At the r2SCAN+SOC level, electrons in Sr8Cu3In4N5 [Immm] (remark: The undoped crystal's own electrons and holes change the coefficient by 10 μV/K or more up to 10²¹ per cm³ at 300 K, up to 10²¹ at 600 K and up to 10²¹ at 900 K, and the second set's often at heavier doping and lower temperature too. Those values, of which some even have their sign reversed, hang on the overlap, and on giving electrons and holes the same relaxation time. r2SCAN can close a real gap) shows a Seebeck coefficient at 900 K (doping 1e+18 per cm³) of 9 μV/K, a Seebeck coefficient at 900 K (doping 1e+19 per cm³) of 9 μV/K, a Seebeck coefficient at 900 K (doping 1e+20 per cm³) of 8 μV/K and a Seebeck coefficient at 900 K (doping 1e+21 per cm³) of 18 μV/K.
At the r2SCAN+rVV10 level, C$_{13}$H$_{13}$ClCuN$_2$O$_3$ [P$\bar{1}$, No. 2] shows a field gradient Vzz (Cu) of -10.1 ×10²¹ V/m², a field gradient's asymmetry (Cu) of 0.28, a quadrupole coupling size (Cu) of 53.8 MHz, a highest NQR line (Cu) of 27.2 MHz, a field gradient Vzz (Cl) of 10.2 ×10²¹ V/m² and a field gradient's asymmetry (Cl) of 0.61.
At the r²SCAN level, BaRhV$_2$O$_8$ [P$\bar{3}$, No. 147] shows an energy above hull of 66 meV/atom, a cohesive energy of 5.60 eV/atom and a density of 4.51 g/cm³.
At the r²SCAN level, Hf2VCr3 [R-3m] shows a plasma frequency of 2.85 eV, a rms Fermi velocity of 2.46 ×10⁵ m/s, a resistivity times mean free path of 16.5 ×10⁻¹⁶ Ω m², a lowest plasma frequency of 2.76 eV, a highest plasma frequency of 2.90 eV and a resistivity times mean free path along best axis of 16.2 ×10⁻¹⁶ Ω m².